We ran TM on Ga$_{2}$S$_{2}$Te (space group No. 71) and found that its unit-cell volume (Z = 2) is 221.5 Å³ and its volume per atom is 22.15 Å³.